{"formula": "B2 W0.5Mo0.5", "xc": "DFT (PBEsol)", "unit cell volume (2 atoms) [Å³]": 30.93}